Computed values

Within PBEsol on HSE06 bands, p-type transport in rutile GeO$_2$ (P4$_2$/mnm, tetragonal) is found to have a charge-carrier drift mobility μ at a temperature of 300 K of 38 cm²/(V s), a density-of-states-weighted mobility at 300 K of 58 cm²/(V s), a diffusion coefficient D at 300 K of 0.98 cm²/s, a momentum relaxation time at 300 K of 29 fs, an acoustic phonon contribution to resistivity (to the nearest 5%) of 5 and a m*$_{cond}$(300 K) of 1.4 m_e.